First-principles data

Crystal & Space group & Case & Functional & Result \\
\hline
tetragonal Cu2GaAlTe4 (copper gallium aluminum telluride) & I-4 & Al-on-Ga antisite, at the chemical potential limit most favorable to the defect & r2SCAN+rVV10 with HSE06 band edges & formation energy in the 0 charge state with the Fermi level at the valence band maximum 0.00 eV \\
monoclinic In2Al5As7 (indium aluminum arsenide) & Cm & neutral In-on-As antisite (site 7 of 7), 42-atom supercell, referenced to the pure elements & r²SCAN & formation energy E_f 3.5 eV \\
orthorhombic BaNiCrS3 (barium nickel chromium sulfide) & Cmcm & - & r²SCAN & magnetic moment at the Ni site -0.88 μ_B; magnetic moment at the Cr site 3.05 μ_B \\
tetragonal PdNiIn intermetallic & P4/nmm & - & r²SCAN & minimum optical phonon frequency ω_min at the Γ point (imaginary modes negative) 68.42 1/cm \\
triclinic C24H16Br4Cu2FeN8 & P-1 & 57Fe Mössbauer spectrum & r2SCAN+rVV10 & δ(Fe) relative to α-Fe 0.28 mm/s; quadrupole splitting ΔE_Q of Fe 0.68 mm/s; electric field gradient (EFG) V_zz at iron nuclei 3.91 ×10²¹ V/m²; EFG asymmetry parameter η at the Fe site 0.54 \\
rhombohedral AgAu6 intermetallic & R-3 & - & r²SCAN & optical absorption per unit volume of a small spherical particle in water between 400 and 700 nm 36 μm²/μm³; optical absorption per unit volume of a small spherical particle in water between 700 and 1350 nm 0.73 μm²/μm³ \\
FrLiZnS2 & I-4m2 & - & r²SCAN & minimum Li–S interatomic distance 2.41 Å; minimum Zn–S interatomic distance 2.41 Å; minimum Fr–S interatomic distance 3.70 Å \\
orthorhombic SrSbF5 & Pbcm & electrons & r2SCAN with spin–orbit coupling & thermopower at 900 K for a doping level of 1e+18 cm⁻³ -680 μV K⁻¹; thermopower at 900 K for a doping level of 1e+19 cm⁻³ -482 μV K⁻¹; thermopower at 900 K for a doping level of 1e+20 cm⁻³ -289 μV K⁻¹; thermopower at 900 K for a doping level of 1e+21 cm⁻³ -116 μV K⁻¹ \\
BaTa2Se6 & P-31m & - & r2SCAN+rVV10 & ΔE_f -1.1 eV atom⁻¹ \\
MoAu4 & I4/m & - & r²SCAN & ΔE_f 0.3 eV atom⁻¹ \\
monoclinic C14H11NO3 & P21 & - & r2SCAN+rVV10 & electric field gradient (EFG) V_zz at nitrogen nuclei -3.14 ×10²¹ V/m²; EFG asymmetry parameter η at the N site 0.06; magnitude of the N quadrupole coupling constant 1.55 MHz; highest-frequency N NQR line 1.19 MHz \\
monoclinic Tl2Hg2ZrCl6 (thallium mercury zirconium chloride) & C2/m & - & r2SCAN+rVV10 & electric field gradient (EFG) V_zz at thallium nuclei -4.02 ×10²¹ V/m²; electric field gradient (EFG) V_zz at zirconium nuclei -1.19 ×10²¹ V/m²; EFG asymmetry parameter η at the Zr site 0.86; magnitude of the Zr quadrupole coupling constant 5.05 MHz; highest-frequency Zr NQR line 1.37 MHz \\